Task: estimate the PBEsol+DMFT result for alpha-Ti (space group P63/mmc) (+1.5% biaxial strain in the (10-10) plane, other dimensions held).
Answer: coefficient of the T-linear term in the electronic heat capacity 2.725 mJ/(mol K²)
Experimentally, unstrained Ti (hcp, P63/mmc) has a Sommerfeld coefficient of 3.35 mJ/(mol K²) (specific heat).

Task: estimate the r2SCAN meta-GGA result for Au5Cu5Ca2 (space group Pmmm).
Answer: E_hull 28 meV atom⁻¹, cohesive energy E_c 3.76 eV atom⁻¹, N(E_F) 0.34 per eV per atom, γ_bare 9.7 mJ/(mol K²), ρ 10.9 g/cm^3 and spin-orbit-corrected formation energy per atom -0.382 eV atom⁻¹

Task: estimate the r²SCAN+U result for Sc2CrVO6 (space group R3).
Answer: phonon entropy at 50 K 4 J/(mol K), phonon entropy at 100 K 24 J/(mol K), phonon entropy at 200 K 90 J/(mol K), phonon entropy at 298 K 156 J/(mol K), phonon entropy at 600 K 304 J/(mol K) and phonon entropy at 1000 K 425 J/(mol K)

Q: What does r2SCAN meta-GGA give for Ta2Zr3C5 (space group R-3m)?
A: The isochoric heat capacity C_V at T = 50 K is 26 J/(mol K), the isochoric heat capacity C_V at T = 100 K is 75 J/(mol K), the isochoric heat capacity C_V at T = 200 K is 144 J/(mol K), the isochoric heat capacity C_V at T = 298 K is 186 J/(mol K), the isochoric heat capacity C_V at T = 600 K is 230 J/(mol K) and the isochoric heat capacity C_V at T = 1000 K is 242 J/(mol K).